Within r2SCAN, DyFe2Ge2 [I4/mmm] is found to have an electrons per atom (filled shells, Dy 5d) of 2.3, a band centre from the Fermi level (filled shells, Dy 5d) of -2.82 eV, an electrons per atom (filled shells, Fe 3d) of 6.7, a band centre from the Fermi level (filled shells, Fe 3d) of -2.76 eV, an electrons per atom (filled shells, Ge 4s) of 1.3 and a band centre from the Fermi level (filled shells, Ge 4s) of -9.43 eV.

Within r2SCAN, La$_{2}$Rh$_{12}$Sb$_{7}$ [P$\bar{3}$] is found to have a states at the Fermi level of 0.76 per eV per atom.

Pd$_{3}$Pt$_{4}$Zn$_{2}$ [C2/m] was studied in r2SCAN, where its unscreened plasma energy of free electrons equals 5.58 eV, its least unscreened plasma energy over polarisations equals 3.88 eV, its lowest plasmon equals 23.04 eV, its plasmonic quality −ε1/ε2 at 633 nm equals 0.73, its sunlight absorbed by an opaque piece equals 28 % and its daylight through a 10 nm film equals 25 %.

Within r2SCAN + spin-orbit coupling, Sr5Sb3F [I4/mcm] (remark: The undoped crystal's own electrons and holes change the coefficient by 10 μV/K or more up to 10¹⁸ per cm³ at 900 K, and the second set's often at heavier doping and lower temperature too. Those values hang on the gap, and on giving electrons and holes the same relaxation time. r2SCAN usually makes a gap too narrow. HSE06 gives these bands a gap of 0.99 eV) is found to have a undoped Seebeck coefficient (600 K) of 64 μV/K and a undoped Seebeck coefficient (900 K) of 15 μV/K.

Within HSE06 + spin-orbit coupling, electron transport in BaCa$_{2}$Sb$_{2}$ [P$\bar{3}$m1] is found to have a Seebeck coefficient at 900 K (doping 1e+18 per cm³) of -663 μV/K, a Seebeck coefficient at 900 K (doping 1e+19 per cm³) of -465 μV/K, a Seebeck coefficient at 900 K (doping 1e+20 per cm³) of -270 μV/K and a Seebeck coefficient at 900 K (doping 1e+21 per cm³) of -98 μV/K.

Within HSE06, a substitutional boron impurity at the copper site in SrCu$_{2}$O$_{2}$ [I4$_{1}$/amd] (1 in 12) is found to have a mean distance from the doped site to its 2 nearest neighbours of 1.381 Å and a change in volume per atom of 0.687 %.

copper(II) hexafluorozirconate (CuZrF$_{6}$) [P2/c] was studied in PBEsol, where its density of states within about 0.4 eV of the Fermi level equals 0.282 states/eV per atom, its spin polarisation near the Fermi level equals -81.23 %, its largest spin moment on one atom equals 0.758 μB and its energy relative to the P-1 order equals 43.16 meV/atom.

Within Eliashberg theory (on r2SCAN's linear response, with PBEsol's spin-orbit correction), CaAcPt$_{4}$ [F$\bar{4}$3m] is found to have a Sommerfeld coefficient γ in r2SCAN, with any correction for spin-orbit coupling of 16.38 mJ/(mol K²), a superconducting temperature by anisotropic Eliashberg theory in r2SCAN, with any correction for spin-orbit coupling of 0.9 K, an electron-phonon coupling λ of 0.50, a superconducting temperature by isotropic Eliashberg theory of 0.8 K, a London penetration depth without defects in r2SCAN, with any correction for spin-orbit coupling of 59 nm and a coherence length without defects in r2SCAN, with any correction for spin-orbit coupling of 472 nm.

ZnPdRh$_{2}$O$_{6}$ [Cmmm] was studied in r2SCAN, where its site moments (Pd) equals 0.06 μB and its site moments (Rh) equals 0.38 μB.

Zr3Mn4Si4 [Immm] (no spin) was studied in r2SCAN, where its formation energy equals -0.48 eV/atom.

Within r2SCAN + spin-orbit coupling, p-type transport in Ba$_{3}$SiS$_{5}$ [I4/mcm] is found to have a Seebeck coefficient at 600 K (doping 1e+18 per cm³) of 638 μV/K, a Seebeck coefficient at 600 K (doping 1e+19 per cm³) of 442 μV/K, a Seebeck coefficient at 600 K (doping 1e+20 per cm³) of 258 μV/K and a Seebeck coefficient at 600 K (doping 1e+21 per cm³) of 112 μV/K.

Fe$_{3}$Co [C2/m] was studied in r2SCAN + spin-orbit coupling, where its spin magnetisation equals 2.49 T. Experiment gives Fe3Co (phase not stated) a saturation magnetisation of 2.504 T (298 K).

Within SCAN+rVV10, Mg$_{2}$TiAu$_{2}$Ga$_{2}$ [R$\bar{3}$m] is found to have a volume of 17.3 Å³/atom.

Within r2SCAN+rVV10, barium hydride iodide (BaHI) [P4/nmm] is found to have an energy above hull of 0.0 meV/atom, a cohesive energy of 3.47 eV/atom, a density of 5.16 g/cm³ and a formation energy with spin-orbit coupling of -1.461 eV/atom. When it is measured, the density is 4.8 g/cm³ (PbClF type, 298 K).

Cs$_{4}$Pd$_{2}$Te$_{3}$Se [Cmc2$_{1}$] (Cm order with 50% unlike pairs) was studied in PBEsol, where its mean electronic relative permittivity equals 7.527 and its long-wavelength refractive index (mean over directions) equals 2.744.

Within r2SCAN, Y2SnN [P63/mmc] is found to have a nearest neighbours (Y–N) of 2.43 Å and a nearest neighbours (Y–Sn) of 3.24 Å.